{"compound": "sillimanite (Al2SiO5)", "space_group": "Pnma", "method": "r²SCAN", "average on-site IFC (Al) [N/m]": 384, "average on-site IFC (Si) [N/m]": 771, "average on-site IFC (O) [N/m]": 351}
{"compound": "Cr4GeSe8", "space_group": "F-43m", "method": "r²SCAN", "average on-site IFC (Cr) [N/m]": 162, "average on-site IFC (Ge) [N/m]": 157, "average on-site IFC (Se) [N/m]": 121}
{"compound": "Cu2CdSiSe4", "space_group": "Pmn21", "method": "r²SCAN", "average on-site IFC (Cu) [N/m]": 61, "average on-site IFC (Cd) [N/m]": 81, "average on-site IFC (Si) [N/m]": 223, "average on-site IFC (Se) [N/m]": 143}
{"compound": "CrB", "space_group": "Cmcm", "method": "r²SCAN", "average on-site IFC (Cr) [N/m]": 286, "average on-site IFC (B) [N/m]": 268}
{"compound": "Zr8C4O", "space_group": "P-4m2", "method": "r²SCAN", "average on-site IFC (Zr) [N/m]": 199, "average on-site IFC (C) [N/m]": 192, "average on-site IFC (O) [N/m]": 115}
{"compound": "SnBrCl", "space_group": "Pnma", "method": "r2SCAN+rVV10", "average on-site IFC (Sn) [N/m]": 61, "average on-site IFC (Br) [N/m]": 44, "average on-site IFC (Cl) [N/m]": 54}
{"compound": "Cs2SiSe4", "space_group": "C2/m", "method": "r2SCAN+rVV10", "average on-site IFC (Cs) [N/m]": 26, "average on-site IFC (Si) [N/m]": 260, "average on-site IFC (Se) [N/m]": 115}
{"compound": "antiperovskite Sc3SnC", "method": "r²SCAN", "average on-site IFC (Sc) [N/m]": 143, "average on-site IFC (Sn) [N/m]": 99, "average on-site IFC (C) [N/m]": 182}
{"compound": "Ba3Sc2O5Te", "space_group": "P4/mmm", "method": "r²SCAN", "average on-site IFC (Ba) [N/m]": 98, "average on-site IFC (Sc) [N/m]": 256, "average on-site IFC (O) [N/m]": 135, "average on-site IFC (Te) [N/m]": 68}
{"compound": "Ca5Si3", "space_group": "I4/mcm", "method": "r²SCAN", "average on-site IFC (Ca) [N/m]": 64, "average on-site IFC (Si) [N/m]": 84}
{"compound": "CuScSe2", "space_group": "C2/m", "method": "r²SCAN", "average on-site IFC (Cu) [N/m]": 61, "average on-site IFC (Sc) [N/m]": 105, "average on-site IFC (Se) [N/m]": 120}
{"compound": "Mg14NiMnO16", "space_group": "Pmmm", "method": "r2SCAN+U", "average on-site IFC (Mg) [N/m]": 186, "average on-site IFC (Ni) [N/m]": 213, "average on-site IFC (Mn) [N/m]": 200, "average on-site IFC (O) [N/m]": 194}